DFT results

Crystal, Space group, Method, Remark, Calculated energy band gap [eV]
CaHo2ZrN4, Fmm2, hybrid DFT (HSE06), 4f levels left out, 1.80
SnGeO3, No. 12, DFT (r2SCAN), -, 2.81
K4ZnP2, No. 166, DFT (r2SCAN), -, 1.34
KVWO6, No. 8, hybrid DFT (HSE06), -, 4.47
antiperovskite potassium auride oxide, -, hybrid DFT (HSE06), -, 1.45
K7As3, R-3m, hybrid DFT (HSE06), -, 0.32
sederholmite (nickel monoselenide), -, DFT (LDA), -, 0.00
LiCr(CN2)2, No. 15, r²SCAN+rVV10, -, 2.10